Computed values

formula  symmetry  functional  modulus of rigidity (G) [GPa]  tensile modulus [GPa]  Poisson ratio (ν)  calculated density [g/cm3]  bulk modulus [GPa]  Ranganathan–Ostoja-Starzewski anisotropy index
Sc2SiSe  Cmcm, No. 63  r2SCAN  62.5  153  0.22  4.26  92.2  0.49
Hf-Zr-Pd-Zn compound HfZrPd4Zn2  P4/mmm, No. 123  r2SCAN  28.3  80.1  0.42  10.6  160  2.1